Simulation summary

We ran hybrid DFT (HSE06) on HgLiNaO2 (P3m1, #156) and found that its computed least direct gap is 1.43 eV, its computed band gap with spin-orbit coupling is 1.42 eV and its computed least direct gap with spin-orbit coupling is 1.42 eV. We ran DFT (r2SCAN) on Ta2Si3C4Ge (I-4m2, #119) ((110) plane strained biaxially by -4.5%, remaining dimensions unchanged) and found that its mean distance to the nearest neighbour is 1.934 Å, its shortest distance from Ta to its first shell of neighbours is 2.039 Å and its longest distance from Ta to its first shell of neighbours is 2.046 Å. We ran r²SCAN+D4 on YB (R-3m) and found that its shear modulus is 32 GPa and its Young's modulus is 84 GPa. We ran r²SCAN + spin-orbit coupling on V4LiOF11 (P1, #1) and found that its spin magnetisation is 0.46 T. When SrAl2C2 (P-3m1) is calculated with DFT-PBEsol, the bulk modulus is 121 GPa. When Zr2TcCu (Fm-3m) is calculated with DFT (r2SCAN), the shear modulus is 48 GPa and the Young's modulus is 129 GPa. We ran HSE06+D3(BJ) on Pt2SnPdSe8 (P-1) and found that its computed band gap is 0.00 eV. We ran DFT-PBEsol on CuLuGe (P63/mmc, #194) and found that its formation energy is -0.67 eV/atom. When C14H18 (P21/c, #14) is calculated with r²SCAN+rVV10, the elastic constant (C44) is 7.9 GPa, the elastic constant (C55) is 9.2 GPa, the elastic constant (C66) is 11.6 GPa, the elastic constant (C15) is 0.3 GPa, the elastic constant (C25) is 5.2 GPa and the elastic constant (C35) is -4.6 GPa. We ran DFT (r2SCAN) on Zr2Ni2Cu2GaAl (P-4m2) and found that its permittivity at 633 nm (ε1) is 2.8 and its permittivity at 633 nm (ε2) is 15. When ScGeMoO6 (P42nm) (at 600 K) is calculated with r²SCAN+U, the cubic forces at classical thermal displacements percent of harmonic is 19, the four phonon percent of heat carrying phonons scattering is 8 and the tunnelling percent of conductivity is 20. We ran r²SCAN+U shifted to the HSE06 gap on MoCeNaO4 (Imma, #74) and found that its refractive index at long wavelengths is 2.15, its electronic permittivity is 4.63, its refractive index at 589 nm is 2.51, its birefringence at long wavelengths is 0.141, its birefringence at 589 nm is 0.296 and its onset of direct absorption at 1 per μm is 2.06 eV. When monazite-type strontium selenate (r2SCAN-optimized structure) is calculated with hybrid DFT (HSE06), the computed band gap is 5.97 eV. When Y5Rh2Bi (I4/mcm) is calculated with DFT (r2SCAN), the net magnetic moment is 0.05 μB/atom. We ran r²SCAN with HSE06 band edges on crystalline MoZrN2 deposited on a-Al2O3, with 4.5 O/nm² at the interface (remark: a learned potential made the glass; doubtful) and found that its hole barrier is 3.394 eV. When Ni9Cr2Sb (P4/mmm, #123) is calculated with r²SCAN + spin-orbit coupling, the spin magnetisation is 0.42 T. We ran DFT (r2SCAN) on MgAg3Au (Cmcm) and found that its field gradient Vzz (Mg) is 0.41 ×10²¹ V/m², its field gradient's asymmetry (Mg) is 0.15, its quadrupole coupling size (Mg) is 1.98 MHz and its highest NQR line (Mg) is 0.590 MHz. We ran r²SCAN with HSE06 band edges on S-site Br in Pt2RbS3 (R-3m, #166) (in the growth environment that most promotes this defect) and found that its formation energy with Fermi level in mid gap is 2.14 eV. When MnHg2Cl6 (C2/m, #12) is calculated with r²SCAN+U+rVV10, the electron mass within layers is 0.42 m_e, the electron density of states mass is 0.42 m_e, the effective density of conduction states at 300 K is 6.9e+18 per cm³, the distance to the next conduction band of its spin is 0.66 eV, the hole mass is 2.6 m_e and the hole mass within layers is 1.7 m_e. We ran r²SCAN+rVV10 on Dy4Sb3 (I-43d, #220) and found that its colour CIELAB (L*) is 66, its colour CIELAB (a*) is 5, its colour CIELAB (b*) is -3 and its colour CIELAB (C*) is 6. When the Bi 4f7/2 XPS peak of dibismuth tetroxide (C2/c, #15) is calculated with hybrid DFT (HSE06), the binding energy from the valence band top is 154.86 eV. When Mg-site Al in columbite magnesium metaniobate is calculated with r²SCAN with HSE06 band edges (remark: further charges may be stable), the transition level above valence band (+1/0) is 4.29 eV and the transition level below conduction band (+1/0) is 0.91 eV. We ran r²SCAN+rVV10 on NbKBr6 (F-43m, #216) and found that its distance to the next valence band is 0.00 eV. We ran hybrid DFT (HSE06) on NH4LaCl4 (I41/a) and found that its computed least direct gap is 5.67 eV and its computed band gap with spin-orbit coupling is 5.59 eV.